First-principles data

r2SCAN+U gives orthorhombic KMnAlF6 (Pnma, #62) a net magnetic moment of 0.00 μB/formula unit. r2SCAN gives monoclinic LiGd2RuO6 (P21/c, #14) a net magnetic moment of 0.00 μB/formula unit.